Simulation summary

WZrNa2N4 (I-4) by r²SCAN -> density 4.93 g/cm³, energy above competing phases 11 meV/atom, cohesive energy 5.33 eV/atom
Mn4Ca3O8 (R-3m) by r²SCAN -> density 4.20 g/cm³, energy above competing phases 80 meV/atom, cohesive energy 5.24 eV/atom
matlockite-type SrBrF (P4/nmm) by rev-vdW-DF2 -> density 4.77 g/cm³, energy above competing phases -64 meV/atom
NbZrSi (P-62m) by r²SCAN -> density 6.50 g/cm³, energy above competing phases 101 meV/atom, cohesive energy 6.31 eV/atom, states at Fermi level 0.96 per eV per atom
InPd2Te3 (R-3m) by r²SCAN -> density 7.02 g/cm³, energy above competing phases 56 meV/atom, cohesive energy 3.26 eV/atom, states at Fermi level 0.019 per eV per atom
LiAs3O4Cl2 (P2_1) by r2SCAN+rVV10 -> density 3.75 g/cm³, energy above competing phases 38 meV/atom, cohesive energy 3.86 eV/atom
BiCdF6 (P42/m) by r²SCAN -> density 6.77 g/cm³, energy above competing phases 30 meV/atom, cohesive energy 3.36 eV/atom, states at Fermi level 0.18 per eV per atom
VNbO4 (Cmmm) by r²SCAN -> density 5.21 g/cm³, cohesive energy 6.53 eV/atom
NiAs-type FeSb by r²SCAN -> density 7.99 g/cm³, energy above competing phases 90 meV/atom, cohesive energy 3.52 eV/atom, states at Fermi level 0.51 per eV per atom [observed: density 8.05 g/cm³ (hexagonal, X-ray diffraction)]
CrKSe (P4/nmm) by r²SCAN -> density 3.80 g/cm³, energy above competing phases 182 meV/atom, cohesive energy 3.04 eV/atom, states at Fermi level 0.04 per eV per atom
Al2FeO4 spinel by GGA-PBE -> density 4.17 g/cm³, energy above competing phases 71 meV/atom, cohesive energy 5.84 eV/atom, states at Fermi level 1.19 per eV per atom [observed: density 4.28 g/cm³ (spinel, 298 K, X-ray)]
Mn2SbO6 (P4_2/mnm) by r2SCAN+rVV10 -> density 5.86 g/cm³, energy above competing phases 0 meV/atom, cohesive energy 4.91 eV/atom, states at Fermi level 0.12 per eV per atom